First-principles data

Within AM05, YAg4Zn2 [I4/mmm, no. 139] (remark: doubtful: it includes the strain energy of another functional's geometry) is found to have a formation enthalpy of -0.2 eV atom⁻¹.
C12H8P8 [P-1] was studied in r2SCAN+rVV10, where its formation enthalpy equals 0.1 eV atom⁻¹.
Within HSE06, Ba2MgP2 [Cmc21, no. 36] is found to have a formation enthalpy of -1.1 eV atom⁻¹.
La3NiIn5 [P-62m] was studied in r2SCAN, where its formation enthalpy equals -0.6 eV atom⁻¹.
Within r2SCAN, EuMoO4 [I41/a, no. 88] is found to have a formation enthalpy of -2.8 eV atom⁻¹.
Within r2SCAN+rVV10, Cs6HI2Cl3 [C2/m, no. 12] is found to have a formation enthalpy of -1.8 eV atom⁻¹.
Cr2RuB12 [Pnnm] was studied in r2SCAN, where its formation enthalpy equals -0.2 eV atom⁻¹.
SrLaRh [Cmcm, no. 63] was studied in r2SCAN+rVV10, where its formation enthalpy equals -0.5 eV atom⁻¹.
Within r2SCAN+rVV10, C6H8N2O [P21/c, no. 14] is found to have a formation enthalpy of -0.2 eV atom⁻¹.
Within optB88-vdW, Sn3TeSe8 [R-3m, no. 166] (remark: doubtful: it includes the strain energy of another functional's geometry) is found to have a formation enthalpy of -0.2 eV atom⁻¹.
Within vdW-DF3-opt2, Cu2HgGeSe2Te2 [Fmm2, no. 42] (remark: doubtful: it includes the strain energy of another functional's geometry) is found to have a formation enthalpy of -0.1 eV atom⁻¹.
A randomly mixed alloy of Ta0.25Hf0.75Al3 [I4/mmm, no. 139] was studied in r2SCAN, where its formation enthalpy equals -0.4 eV atom⁻¹.
Within r2SCAN+rVV10, MgCdGeCl6 [P42nm, no. 102] is found to have a formation enthalpy of -1.5 eV atom⁻¹.
Na3Cu2US6 [C2/m, no. 12] was studied in r2SCAN, where its formation enthalpy equals -1.0 eV atom⁻¹.
Within r2SCAN, SrMn2P2 [P-3m1] is found to have a formation enthalpy of -1.0 eV atom⁻¹.
TiNbCN [P-6m2, no. 187] was studied in PET-MAD-S 1.6 (machine-learned potential), where its formation enthalpy equals -1.2 eV atom⁻¹.
Within r2SCAN, RbNaSb2S4 [C2, no. 5] is found to have a formation enthalpy of -0.8 eV atom⁻¹.
Y4HfRu [P4/mmm, no. 123] was studied in r2SCAN, where its formation enthalpy equals -0.1 eV atom⁻¹.
Nb2NiRh3 [Cmmm, no. 65] was studied in r2SCAN, where its formation enthalpy equals -0.4 eV atom⁻¹.
Within r2SCAN, palmierite-type Sr3V2O8 is found to have a formation enthalpy of -3.1 eV atom⁻¹.
Fr2HgSe [Fm-3m, no. 225] was studied in r2SCAN+rVV10, where its formation enthalpy equals -0.9 eV atom⁻¹.
HgNi8Co3(PO4)8 [P1, no. 1] was studied in r2SCAN+U, where its formation enthalpy equals -2.0 eV atom⁻¹.
Within PBE0, LiCl [P42/mnm] is found to have a formation enthalpy of -2.0 eV atom⁻¹. Experimentally, LiCl (cubic, Fm-3m) has a formation enthalpy of -408 kJ/mol.
Within PET-OMat-S (machine-learned potential), BaMgTe2 [Cmcm, no. 63] is found to have a formation enthalpy of -1.3 eV atom⁻¹.
Mg2Hf4CN [P-3m1, no. 164] was studied in PBEsol, where its formation enthalpy equals -0.7 eV atom⁻¹.
ordered Zr0.5Ti0.5N [P-3m1, no. 164] was studied in HSE06 (remark: doubtful: it includes the strain energy of another functional's geometry), where its formation enthalpy equals -1.8 eV atom⁻¹.
Rb2KScI6 [Fm-3m, no. 225] was studied in r2SCAN+rVV10, where its formation enthalpy equals -1.5 eV atom⁻¹.
Ta2WAu [Fm-3m, no. 225] was studied in r2SCAN, where its formation enthalpy equals 0.1 eV atom⁻¹.
Ti3Nb2Mn5 [R-3m] was studied in r2SCAN, where its formation enthalpy equals -0.1 eV atom⁻¹.
Within TM, HfTiMoPt [P4mm, no. 99] is found to have a formation enthalpy of -0.6 eV atom⁻¹.
Within rVV10, AgSe2O5 [C2/c] is found to have a formation enthalpy of -0.7 eV atom⁻¹.
tetragonal PtS was studied in HSE06 (remark: doubtful: it includes the strain energy of another functional's geometry), where its formation enthalpy equals -0.6 eV atom⁻¹. In experiments on it, the formation enthalpy is -81.671 kJ/mol, or -0.42323 eV/atom (298 K).